{"formula": "YNiGaAl3", "sg": "Cmcm", "xc": "r2SCAN", "C11 [GPa]": 187, "C12 [GPa]": 38.4, "C13 [GPa]": 72.4, "C22 [GPa]": 203, "C23 [GPa]": 64.8, "C33 [GPa]": 147}
{"formula": "Ti2NiSi2", "sg": "C2/m", "xc": "r2SCAN", "C11 [GPa]": 235, "C12 [GPa]": 151, "C13 [GPa]": 126, "C22 [GPa]": 239, "C23 [GPa]": 123, "C33 [GPa]": 270}